1. hexagonal SrRhAs in P6_3/mmc, La dopant on a Sr site, substituted fraction x = 1/8: r2SCAN+SOC density of states within about 0.4 eV of the Fermi level 0.747 states/eV per atom
2. orthorhombic Mg5PdZn2 in Fmmm, Cu dopant on a Pd site, substituted fraction x = 1/4: optB88-vdW (remark: doubtful) density of states within about 0.4 eV of the Fermi level 0.305 states/eV per atom